WFe3 (space group Fm-3m, no. 225) by r2SCAN => energy above hull 118 meV/atom, cohesive energy 5.37 eV/atom, states at Fermi level 0.62 per eV per atom, unenhanced Sommerfeld coefficient 5.88 mJ/(mol K²), density 11.63 g/cm³, formation energy with spin-orbit coupling 0.124 eV/atom
Sr2Pt4GeSb3 (space group P-4m2, no. 115) by r2SCAN => energy above hull 19 meV/atom, cohesive energy 4.63 eV/atom, states at Fermi level 0.47 per eV per atom, unenhanced Sommerfeld coefficient 11.2 mJ/(mol K²), density 10.3 g/cm³, formation energy with spin-orbit coupling -0.814 eV/atom
La6BiSe5 (space group C2/m, no. 12) by r2SCAN+rVV10 => energy above hull 19 meV/atom, cohesive energy 5.55 eV/atom, states at Fermi level 0.52 per eV per atom, unenhanced Sommerfeld coefficient 14.6 mJ/(mol K²), density 6.75 g/cm³, formation energy with spin-orbit coupling -2.092 eV/atom
Ca5Ga2Sn (space group I4/mcm, no. 140) by r2SCAN => energy above hull 1 meV/atom, cohesive energy 2.99 eV/atom, states at Fermi level 0.53 per eV per atom, unenhanced Sommerfeld coefficient 10.00 mJ/(mol K²), density 3.18 g/cm³, formation energy with spin-orbit coupling -0.576 eV/atom
ordered Hf0.5Zr1.5BiAs (space group P3m1, no. 156) by r2SCAN => energy above hull 0.0 meV/atom, cohesive energy 5.13 eV/atom, states at Fermi level 0.27 per eV per atom, unenhanced Sommerfeld coefficient 2.52 mJ/(mol K²), density 9.23 g/cm³, formation energy with spin-orbit coupling -0.898 eV/atom
Ra2AmWO6 (space group Fm-3m) by r2SCAN+U => energy above hull 2 meV/atom, states at Fermi level 0.19 per eV per atom, unenhanced Sommerfeld coefficient 4.5 mJ/(mol K²), density 10.04 g/cm³, states at Fermi level with spin-orbit coupling 0.20 per eV per atom
Ba3Pd4Si4 (space group Immm, no. 71) by r2SCAN => energy above hull 107 meV/atom, cohesive energy 4.43 eV/atom, states at Fermi level 0.53 per eV per atom, unenhanced Sommerfeld coefficient 13.9 mJ/(mol K²), density 6.28 g/cm³
YIn (space group P4/mmm, no. 123) by r2SCAN => energy above hull 8 meV/atom, cohesive energy 3.87 eV/atom, states at Fermi level 0.53 per eV per atom, unenhanced Sommerfeld coefficient 2.50 mJ/(mol K²), density 6.42 g/cm³